First-principles data

orthorhombic Co5Ni3 (space group Cmmm, No. 65), +2.25% uniaxial strain along [100] by PBEsol+DMFT → electronic specific heat coefficient 166.96 mJ/(mol K²)
triclinic Ca2CoPtO6 (space group P-1, No. 2) by r2SCAN+U → energy above the convex hull 98 meV per atom, DOS at E_F 0.52 per eV per atom, unrenormalized Sommerfeld coefficient γ_0 12.1 mJ/(mol K²), D_calc 6.28 g/cm3, energy of formation including the spin-orbit interaction -1.873 eV atom⁻¹
rhombohedral V8W5 (space group R-3m, No. 166) by r2SCAN → energy above the convex hull 93 meV per atom, energy of cohesion 5.91 eV atom⁻¹, DOS at E_F 0.51 per eV per atom, unrenormalized Sommerfeld coefficient γ_0 15.7 mJ/(mol K²), D_calc 11.75 g/cm3, energy of formation including the spin-orbit interaction 0.033 eV atom⁻¹
hexagonal HfTiCAs (space group P6_3mc, No. 186) by r2SCAN → energy above the convex hull 44 meV per atom, energy of cohesion 6.41 eV atom⁻¹, DOS at E_F 0.62 per eV per atom, unrenormalized Sommerfeld coefficient γ_0 5.84 mJ/(mol K²), D_calc 8.91 g/cm3, energy of formation including the spin-orbit interaction -1.031 eV atom⁻¹
cubic MgNbCu4 (space group F-43m, No. 216), on the lattice of MgHfCu4 by PBEsol+DMFT → electronic specific heat coefficient 16.224 mJ/(mol K²)
tetragonal lanthanum copper oxysulfide (LaCuOS) (space group P4/nmm, No. 129) by r2SCAN → isochoric molar heat capacity at 50 K 29.2 J/(mol K), isochoric molar heat capacity at 100 K 56.0 J/(mol K), isochoric molar heat capacity at 200 K 80.8 J/(mol K), isochoric molar heat capacity at 298 K 89.6 J/(mol K), isochoric molar heat capacity at 600 K 96.8 J/(mol K), isochoric molar heat capacity at 1000 K 98.8 J/(mol K)
ZrNi2Si2 (space group I4/mmm) by r2SCAN → isochoric molar heat capacity at 50 K 18.0 J/(mol K), isochoric molar heat capacity at 100 K 54.5 J/(mol K), isochoric molar heat capacity at 200 K 93.5 J/(mol K), isochoric molar heat capacity at 298 K 108.0 J/(mol K), isochoric molar heat capacity at 600 K 120.0 J/(mol K), isochoric molar heat capacity at 1000 K 123.0 J/(mol K)
monoclinic TiV6Mn2 (space group C2/m, No. 12) by r2SCAN → energy above the convex hull 38 meV per atom, energy of cohesion 4.42 eV atom⁻¹, DOS at E_F 0.92 per eV per atom, unrenormalized Sommerfeld coefficient γ_0 19.44 mJ/(mol K²), D_calc 6.66 g/cm3
Mg4Pt5In (space group P4/mmm) by r2SCAN → energy above the convex hull 30 meV per atom, energy of cohesion 4.59 eV atom⁻¹, DOS at E_F 0.24 per eV per atom, unrenormalized Sommerfeld coefficient γ_0 5.7 mJ/(mol K²), D_calc 12.41 g/cm3, energy of formation including the spin-orbit interaction -0.785 eV atom⁻¹
tetragonal MnCo5 (space group P4/mmm, No. 123) by r2SCAN → energy above the convex hull 6 meV per atom, energy of cohesion 4.55 eV atom⁻¹, DOS at E_F 0.93 per eV per atom, unrenormalized Sommerfeld coefficient γ_0 13.20 mJ/(mol K²), D_calc 8.52 g/cm3
SrEuAu2Sb2 (space group P-3m1) by r2SCAN+rVV10 → energy above the convex hull 1 meV per atom, energy of cohesion 3.92 eV atom⁻¹, DOS at E_F 0.11 per eV per atom, unrenormalized Sommerfeld coefficient γ_0 1.56 mJ/(mol K²), D_calc 8.99 g/cm3, energy of formation including the spin-orbit interaction -0.999 eV atom⁻¹
tetragonal MnGa3 (space group P4_2/mnm, No. 136) by PBEsol+DMFT → electronic specific heat coefficient 16.120 mJ/(mol K²)